CoGa₃ in Cmcm; r2SCAN meta-GGA; highest spin moment in any atom-centred sphere 0.71 μ_B
BaCuCmS₃ in Cmcm; r2SCAN meta-GGA; highest spin moment in any atom-centred sphere 6.64 μ_B; E(best non-AM order) − E(best AM order) -3.4 meV per magnetic atom
Zr2FeH5 in P4/ncc; r2SCAN meta-GGA; highest spin moment in any atom-centred sphere 1.64 μ_B; splitting between spin-up and spin-down bands averaged over the top 1 eV of filled states 0.026 eV; average spin splitting within 1 eV above the conduction band minimum 0.047 eV; largest transport spin polarization 0.0 %; E(best non-AM order) − E(best AM order) 44 meV per magnetic atom
Hf₂Mn₅B₄ in Fmmm; r2SCAN meta-GGA; highest spin moment in any atom-centred sphere 2.97 μ_B
NiCl₂·6H₂O in C2/m; r2SCAN+U+rVV10; highest spin moment in any atom-centred sphere 1.71 μ_B
CuFe₂S₄ in R3m; r2SCAN meta-GGA; highest spin moment in any atom-centred sphere 1.79 μ_B
FeNiSi in Pnma; r2SCAN meta-GGA; highest spin moment in any atom-centred sphere 2.32 μ_B; splitting between spin-up and spin-down bands averaged over the top 1 eV of filled states 0.054 eV; average spin splitting within 1 eV above the conduction band minimum 0.079 eV; largest transport spin polarization 12 %
CuZnF₄ in C2/c; r2SCAN+U; highest spin moment in any atom-centred sphere 0.80 μ_B; E(best non-AM order) − E(best AM order) -1.2 meV per magnetic atom
NaMnBrCl₂ in Cmcm; r2SCAN+U; highest spin moment in any atom-centred sphere 4.51 μ_B; splitting between spin-up and spin-down bands averaged over the top 1 eV of filled states 0.012 eV; average spin splitting within 1 eV above the conduction band minimum 0.010 eV; E(best non-AM order) − E(best AM order) 0.1 meV per magnetic atom
delafossite TlYbSe₂; r2SCAN+rVV10; highest spin moment in any atom-centred sphere 0.63 μ_B
Ti₃FeN in Cmcm; r2SCAN meta-GGA; highest spin moment in any atom-centred sphere 1.11 μ_B
AgCmTe₂ in P4̄2₁m; r2SCAN+rVV10; highest spin moment in any atom-centred sphere 6.80 μ_B; E(best non-AM order) − E(best AM order) -5.6 meV per magnetic atom